Computed values

orthorhombic NiPd4Co3 (Pmm2, no. 25); PBEsol+DMFT; electronic specific heat coefficient: 295.92 mJ/(mol K²)
CoTiNi2N (P4/mmm); PBEsol+DMFT; electronic specific heat coefficient: 17.055 mJ/(mol K²)
HfCrP (Pnma), (001) surface, 3.7 Å film; PBEsol+DMFT; electronic specific heat coefficient: 10.848 mJ/(mol K²)
tetragonal AgPd2Zr(110) surface (P4/mmm, no. 123), 4.8 Å thin film; PBEsol+DMFT; electronic specific heat coefficient: 4.568 mJ/(mol K²)
Co5Ni (Cmmm), +0.8% uniaxial strain along [100]; PBEsol+DMFT; electronic specific heat coefficient: 106.56 mJ/(mol K²)
MgZrCo2 (Fm-3m), +3% biaxial strain in the (110) plane; PBEsol+DMFT; electronic specific heat coefficient: 4.300 mJ/(mol K²)
TiPdIn (P-62m); PBEsol+DMFT; electronic specific heat coefficient: 8.802 mJ/(mol K²)
tetragonal Sn2Pd9Hf (P4/mmm, no. 123); PBEsol+DMFT; electronic specific heat coefficient: 5.38 mJ/(mol K²)
β′-RuTa; PBEsol+DMFT; electronic specific heat coefficient: 4.986 mJ/(mol K²)
V4N (Pm-3m), +1% biaxial strain in the (110) plane; PBEsol+DMFT; electronic specific heat coefficient: 20.845 mJ/(mol K²)
Cr2MoMn (R-3m); PBEsol+DMFT; electronic specific heat coefficient: 23.940 mJ/(mol K²)
SnVTi2, (110)-oriented film, roughly 12 angstroms thick, using the ordered phase's crystallographic axes; PBEsol+DMFT; electronic specific heat coefficient: 13.192 mJ/(mol K²)
tetragonal CdCu2S4 (I4_1/a, no. 88); PBEsol+DMFT; electronic specific heat coefficient: 2.975 mJ/(mol K²)
monoclinic WVNbTaTe8 (Cm, no. 8), (100)-plane biaxial strain: +1.5%; PBEsol+DMFT; electronic specific heat coefficient: 38.33 mJ/(mol K²)
cubic V3Te (Pm-3n, no. 223); PBEsol+DMFT; electronic specific heat coefficient: 8.228 mJ/(mol K²)
orthorhombic PdPt2Ta (Pmmn, no. 59); PBEsol+DMFT; electronic specific heat coefficient: 3.752 mJ/(mol K²)